First-principles data

Formula & Space group & Functional & Remark & Result \\
\hline
tetragonal TaW₆Pt & P4/nmm & r²SCAN & - & total magnetic moment per formula unit 0.00 μB \\
tetragonal nickel germanide & P4/nmm & r²SCAN & - & total spin moment 0.00 μB/formula unit \\
LaAuSe2 & Pa-3 & r2SCAN+rVV10 & - & net moment per formula unit 0.00 μB \\
trigonal Li₆Al₂Sn & P-3m1 & r²SCAN & - & magnetic moment 0.00 μB/formula unit \\
MgMoB4 & Immm & r²SCAN & - & magnetic moment per formula unit 0.00 μB \\
Ca2CrRhO6 & P21/c & r2SCAN+U & - & total magnetic moment 1.0 μB/formula unit \\
rhombohedral silicon monotelluride & R3m & r²SCAN & - & magnetic moment 0.00 μB/formula unit \\
KLaSe2 & R-3m & r2SCAN+rVV10 & - & net moment per formula unit 0.00 μB \\
trigonal GdScAu₂Ge₂ & P3m1 & r²SCAN & - & magnetic moment 0.00 μB/formula unit \\
trigonal Zr₂N & P-3m1 & r²SCAN & the magnetic order is undecided & magnetic moment 0.53 μB per formula unit \\
ε-triiron nitride & - & r²SCAN & - & magnetic moment per formula unit 7.34 μB \\
monoclinic W₂Mo₂Mn & C2/m & r²SCAN & - & total magnetic moment per formula unit 0.00 μB \\
tetragonal Ba₂FeSnO₆ & P4/mmm & PBE & other calculations of this phase find no net moment & magnetic moment 3.73 μB per formula unit \\
Ca2Pd4Zn13 & R3m & r²SCAN & - & total magnetic moment per formula unit 0.00 μB \\
HfOsP & P-62m & r²SCAN & - & magnetic moment per formula unit 0.00 μB \\
monoclinic TiGeMoO₆ & Pc & r2SCAN+U & the magnetic order is undecided & net moment per formula unit 2.00 μB \\
tetragonal CrFeNi₆ & P4/mmm & PBEsol & - & magnetic moment per formula unit 6.57 μB \\
MnRhO3 & C2 & r2SCAN+U & - & net moment 0.00 μB/formula unit \\
rhombohedral Bi₆IrO₁₂ & R-3 & HSE06 & the magnetic order is undecided & magnetic moment 0.00 μB/formula unit \\
tetragonal SrAl₂Si₂ & P4/nmm & r²SCAN & - & net moment per formula unit 0.00 μB \\
CrSb2Se6 & R3 & sX-LDA & another spin order may be lower & total spin moment per formula unit 2.88 μB \\
orthorhombic ZnMnO₂ & Pna2₁ & PBE+U & - & total spin moment 0.00 μB per formula unit \\
ScSn2TaO6 & R3 & HSE06+D3 & - & magnetic moment 0.00 μB/formula unit \\
Au2Bi & Fd-3m & PBEsol & - & net moment 0.00 μB/formula unit \\
BaTa3Zn5 & P6/mmm & r²SCAN & the magnetic order is undecided & magnetic moment per formula unit 0.40 μB \\
trigonal CsCrH₃ & P3₁21 & r²SCAN & - & magnetic moment per formula unit 4.0 μB \\
cubic Ag₂Pt₂O₇ & Fd-3m & r²SCAN & - & magnetic moment 1.02 μB per formula unit \\
InGa3N4 & Pmn21 & r²SCAN & - & net moment per formula unit 0.00 μB \\
tetragonal Co₂NiPt₂Cu & I4/mmm & r²SCAN & another spin order may be lower & net moment per formula unit 5.39 μB \\
tetragonal V₄Ru₃Co & P4/mmm & optPBE-vdW & another spin order may be lower & magnetic moment per formula unit 1.41 μB \\
tetragonal LiSrAl₃ & I-4m2 & LDA & - & total spin moment 0.00 μB per formula unit \\
rhombohedral MgMoF₆ & R-3 & HSE06 & - & magnetic moment 2.0 μB per formula unit \\